Calculations on hexagonal In6IrSb2 (space group P-62m) with r²SCAN+rVV10 yield a computed band gap with spin-orbit coupling of 0.00 eV.
With r2SCAN, we obtain for Pd2PtZn3 (space group P4/mmm) a computed band gap with spin-orbit coupling of 0.00 eV.
With r2SCAN, we obtain for Pt2Zn3 (space group C2/m) a computed band gap with spin-orbit coupling of 0.00 eV.
Calculations on a configurationally random alloy of SrW0.25Mo0.75O4 (space group I41/a) with HSE06 yield a computed band gap with spin-orbit coupling of 5.31 eV and a computed gap bowing of 0.73 eV.
Calculations on monoclinic Hf2SbTe2 (space group P21/m) with HSE06 yield a computed band gap with spin-orbit coupling of 0.00 eV.
Calculations on K4AgNp3O12 (space group Im-3m) with r²SCAN+U yield a computed band gap with spin-orbit coupling of 0.00 eV.
With r2SCAN, we obtain for rhombohedral PuCeN2 (space group R-3m) a computed band gap with spin-orbit coupling of 0.00 eV.
Calculations on monoclinic Y4GeSb2Se (space group P2/m) with HSE06 yield a computed band gap with spin-orbit coupling of 0.00 eV.
With HSE06, we obtain for monoclinic PtPdTe (space group C2/m) a computed band gap with spin-orbit coupling of 0.00 eV.
With HSE06, we obtain for a configurationally random alloy of LaSc0.5Rh0.5O3 (space group Pnma) a computed band gap with spin-orbit coupling of 2.88 eV.
Calculations on orthorhombic Bi2RhCa3 (space group Pnma) with r²SCAN+rVV10 yield a computed band gap with spin-orbit coupling of 0.00 eV.
Calculations on monoclinic SnAu4Mg2 (space group C2/m) with r2SCAN yield a computed band gap with spin-orbit coupling of 0.00 eV.
Calculations on orthorhombic IrCo2W (space group Ama2) with r2SCAN yield a computed band gap with spin-orbit coupling of 0.00 eV.
With r2SCAN, we obtain for trigonal AuAgLa2Ge2 (space group P3m1) a computed band gap with spin-orbit coupling of 0.00 eV.
With HSE06, we obtain for a random alloy of Hf0.75Ti0.25O2 (space group P21/c) a computed band gap with spin-orbit coupling of 4.41 eV.
With HSE06, we obtain for monoclinic InCu2Se3 (space group Cc) a computed band gap with spin-orbit coupling of 0.00 eV.
Calculations on orthorhombic Ba2TeSe3 (space group Immm) with HSE06 yield a computed band gap with spin-orbit coupling of 0.00 eV.
Calculations on a random alloy of HgS0.881Te0.119 (space group P3221) with HSE06 yield a computed band gap with spin-orbit coupling of 1.89 eV.
With r²SCAN+rVV10, we obtain for hexagonal BiZnFr (space group P-6m2) a computed band gap with spin-orbit coupling of 0.40 eV.
Calculations on tetragonal Zn4Au (space group I4/m) with r2SCAN yield a computed band gap with spin-orbit coupling of 0.00 eV.
With r2SCAN, we obtain for monoclinic Ga3Ta2Zr4C3 (space group C2/c) a computed band gap with spin-orbit coupling of 0.00 eV.
Calculations on SnBi2Po4 (space group R-3m) with HSE06 yield a computed band gap with spin-orbit coupling of 0.00 eV.
As measured, Ta5Ge3 (I4/mcm) has a band gap of 0 eV (α, metallic, no gap). With r2SCAN, we obtain for tetragonal Ta5Ge3 (space group I4/mcm) a computed band gap with spin-orbit coupling of 0.00 eV.
With r²SCAN+rVV10, we obtain for orthorhombic Bi4Zn3Ca2 (space group Cmce) a computed band gap with spin-orbit coupling of 0.00 eV.
Calculations on monoclinic PaYTl2Se4 (space group P2/m) with r²SCAN+rVV10 yield a computed band gap with spin-orbit coupling of 0.00 eV.
With r2SCAN, we obtain for tetragonal Pt9Co2Fe (space group P4/mmm) a computed band gap with spin-orbit coupling of 0.00 eV.
Calculations on Rb2Ga(IO3)6 (space group R-3) with r2SCAN yield a computed band gap with spin-orbit coupling of 0.00 eV.
With r2SCAN, we obtain for Y4SbS2 (space group Cmcm) a computed band gap with spin-orbit coupling of 0.00 eV.
With r2SCAN, we obtain for orthorhombic Bi2SrF11 (space group Ibam) a computed band gap with spin-orbit coupling of 0.00 eV.
Calculations on trigonal W18Hg5O54 (space group P31m) with HSE06 yield a computed band gap with spin-orbit coupling of 0.81 eV, a density of 7.86 g/cm³ and an energy above competing phases of 42 meV/atom.
Calculations on hexagonal Zn3Ta4 (space group P6/mmm) with r2SCAN yield a computed band gap with spin-orbit coupling of 0.00 eV.
Calculations on orthorhombic GaSc4Te (space group Pnma) with r2SCAN yield a computed band gap with spin-orbit coupling of 0.00 eV.